compound; symmetry; theory; result
MnRuPdGa; F-43m; DFT (r2SCAN); "absorption cross section per unit volume of a small sphere in water from 400 to 700 nm 12 μm²/μm³; absorption cross section per unit volume of a small sphere in water from 700 to 1350 nm 5.6 μm²/μm³"
LuNO₄; Aem2, #39; r2SCAN+rVV10; "elastic constant C44 27.1 GPa; elastic constant C55 22.4 GPa; elastic constant C66 31.4 GPa"